HSE06@PBE gives a sheet of CdI2 (two layers, turned 180°, I over a deeper I) a calculated lowest direct bandgap of 3.361 eV.

r²SCAN+rVV10 gives AcP [Fm-3m] a density of 6.88 g/cm3, an energy relative to competing phases of -246 meV atom⁻¹ and an energy of cohesion of 5.44 eV/atom.